Calculated properties

## monoclinic Ni4SiGe3 [Pm, No. 6], (010) plane strained biaxially by +1.5%
r2SCAN results
computed band gap: 0.00 eV